DFT results

According to PET-OMAD-S (machine-learned potential), Cd2AgAlTe4 [I-42m] has a min. optical phonon freq. at Γ (imag. as negative) of 36.91 cm-1, a mean coefficient of linear thermal expansion at room temperature of 3.747 ppm/K, a Grüneisen γ(300 K) of 0.401, a heat capacity at room temperature under constant pressure of 192.08 J/(mol K) and a third-law entropy at 298.15 K of 354.08 J/(mol K).